AgGaBr4 (#12) was studied in PET-OMat-S+D3(BJ) (machine-learned potential), where its cell volume (12 atoms) equals 322.5 Å³ and its volume per atom equals 26.88 Å³.
Y6TiBi2 (#189) was studied in r2SCAN+rVV10, where its conventional cell volume (9 atoms) equals 264.7 Å³.
HfZrSn2Se8 (#2) was studied in rVV10, where its volume of the conventional unit cell equals 320.8 Å³, its number of formula units Z equals 1 and its volume per atom equals 26.73 Å³.
Within r2SCAN+rVV10, Sn5Te6 (#166) is found to have a unit cell volume (hexagonal axes, 33 atoms) of 1050 Å³.
Sr2OS (R-3m) was studied in LDA, where its volume of the unit cell (hexagonal axes, 12 atoms) equals 248.9 Å³.
Ni2GaSbO6 (#146) was studied in r²SCAN, where its cell volume (hexagonal axes, Z = 3) equals 307.5 Å³.
HgSnS (#156) was studied in rev-vdW-DF2, where its cell volume equals 84.27 Å³ and its number of atoms in the cell equals 3.
Within r2SCAN+rVV10, Cs2KBr3 (#164) is found to have a unit-cell volume of 256.1 Å³ and a number of atoms in the cell of 6.
NaIr(HF2)2F2 (#12) was studied in r²SCAN, where its cell volume equals 249.4 Å³, its number of formula units Z equals 2 and its volume per atom equals 12.47 Å³.
Mg5Ir6Al (#71) was studied in vdW-DF-cx, where its unit cell volume equals 348.7 Å³ and its number of atoms in the cell equals 24.
Within PBEsol, NaO (Cmce) is found to have a cell volume (16 atoms) of 206.5 Å³.
Au2AsPO8 (#81) was studied in MACE-MPA-0 (machine-learned potential), where its unit cell volume equals 169.1 Å³ and its number of atoms in the cell equals 12.
MgSnO2 (Pmm2) was studied in LDA, where its unit cell volume equals 194.3 Å³ and its number of formula units Z equals 3.
niobium(IV) selenide (#164) was studied in r2SCAN+D4, where its conventional cell volume equals 278.9 Å³ and its number of formula units Z equals 4.
Within r2SCAN+rVV10, RbKHgO (#44) is found to have a conventional cell volume of 229.0 Å³ and a number of formula units Z of 2.
SrNa2SiSSe3 (#8) was studied in r²SCAN, where its cell volume equals 392.9 Å³ and its number of atoms in the cell equals 16.